crystal  symmetry  theory  energy above hull [meV/atom]  cohesive energy [eV/atom]  states at Fermi level [per eV per atom]  unenhanced Sommerfeld coefficient [mJ/(mol K²)]  density [g/cm³]  formation energy with spin-orbit coupling [eV/atom]
rhombohedral Yb2FeAl3  R-3m  DFT-r2SCAN  9  3.62  0.77  10.98  7.02  -0.390